orthorhombic niobium nickel antimonide (NbNiSb) (Pnma, orthorhombic) / DFT (r2SCAN) / distance to the convex hull: 90 meV atom⁻¹ / E_coh per atom: 4.81 eV atom⁻¹ / DOS at EF: 0.12 per eV per atom / band value of the electronic specific heat coefficient: 0.84 mJ/(mol K²) / theoretical density: 9.15 g/cm3 / formation energy E_f calculated with spin–orbit coupling (SOC): -0.268 eV atom⁻¹
Ca8Fe5W3O24 (P-1) / r²SCAN+U / distance to the convex hull: 11 meV atom⁻¹ / DOS at EF: 0.11 per eV per atom / band value of the electronic specific heat coefficient: 10.4 mJ/(mol K²) / theoretical density: 5.53 g/cm3 / density of states at the Fermi level with spin-orbit coupling: 0.11 per eV per atom
triclinic KH₂C₁₀O₈S₄ (P-1, triclinic) / DFT (r2SCAN) / distance to the convex hull: 212 meV atom⁻¹ / E_coh per atom: 5.26 eV atom⁻¹ / DOS at EF: 0.10 per eV per atom / band value of the electronic specific heat coefficient: 6.0 mJ/(mol K²) / theoretical density: 2.00 g/cm3
orthorhombic Y₂RhPtAl₄ intermetallic (Amm2, orthorhombic) / DFT (r2SCAN) / distance to the convex hull: 25 meV atom⁻¹ / E_coh per atom: 5.19 eV atom⁻¹ / DOS at EF: 0.56 per eV per atom / band value of the electronic specific heat coefficient: 10.64 mJ/(mol K²) / theoretical density: 6.37 g/cm3 / formation energy E_f calculated with spin–orbit coupling (SOC): -0.976 eV atom⁻¹
monoclinic zirconium sulfide (Zr₅S₂) (C2/c, monoclinic) / DFT (r2SCAN) / distance to the convex hull: 58 meV atom⁻¹ / E_coh per atom: 5.92 eV atom⁻¹ / DOS at EF: 0.56 per eV per atom / band value of the electronic specific heat coefficient: 9.31 mJ/(mol K²) / theoretical density: 6.28 g/cm3
tetragonal calcium palladium silicide (CaPd₄Si₃) (P4/mmm, tetragonal) / DFT (r2SCAN) / distance to the convex hull: 23 meV atom⁻¹ / E_coh per atom: 4.80 eV atom⁻¹ / DOS at EF: 0.52 per eV per atom / band value of the electronic specific heat coefficient: 9.84 mJ/(mol K²) / theoretical density: 6.92 g/cm3
hexagonal NbZn₂ intermetallic (P6₃/mmc, hexagonal) / DFT (r2SCAN) / distance to the convex hull: 0.0 meV atom⁻¹ / E_coh per atom: 3.35 eV atom⁻¹ / DOS at EF: 0.39 per eV per atom / band value of the electronic specific heat coefficient: 2.73 mJ/(mol K²) / theoretical density: 8.40 g/cm3
IrPt2Ag (R-3m) / DFT (r2SCAN) / distance to the convex hull: 92 meV atom⁻¹ / E_coh per atom: 5.29 eV atom⁻¹ / DOS at EF: 0.78 per eV per atom / band value of the electronic specific heat coefficient: 7.32 mJ/(mol K²) / theoretical density: 18.64 g/cm3 / formation energy E_f calculated with spin–orbit coupling (SOC): 0.051 eV atom⁻¹
hexagonal Sc₆CoIn₂ intermetallic (P-62m, hexagonal) / DFT (r2SCAN) / distance to the convex hull: 32 meV atom⁻¹ / E_coh per atom: 4.11 eV atom⁻¹ / DOS at EF: 0.55 per eV per atom / band value of the electronic specific heat coefficient: 11.61 mJ/(mol K²) / theoretical density: 4.65 g/cm3
CaLaPdPt (Amm2) / DFT (r2SCAN) / distance to the convex hull: 6 meV atom⁻¹ / E_coh per atom: 4.91 eV atom⁻¹ / DOS at EF: 0.54 per eV per atom / band value of the electronic specific heat coefficient: 5.12 mJ/(mol K²) / theoretical density: 8.26 g/cm3 / formation energy E_f calculated with spin–orbit coupling (SOC): -0.938 eV atom⁻¹
tetragonal Ti₅NbZn₂ intermetallic (I4/mmm, tetragonal) / DFT (r2SCAN) / distance to the convex hull: 51 meV atom⁻¹ / E_coh per atom: 4.18 eV atom⁻¹ / DOS at EF: 1.09 per eV per atom / band value of the electronic specific heat coefficient: 20.56 mJ/(mol K²) / theoretical density: 5.83 g/cm3
Sr3AuGa (C2/m) / DFT (r2SCAN) / distance to the convex hull: 66 meV atom⁻¹ / E_coh per atom: 2.82 eV atom⁻¹ / DOS at EF: 0.70 per eV per atom / band value of the electronic specific heat coefficient: 8.25 mJ/(mol K²) / theoretical density: 4.90 g/cm3 / formation energy E_f calculated with spin–orbit coupling (SOC): -0.497 eV atom⁻¹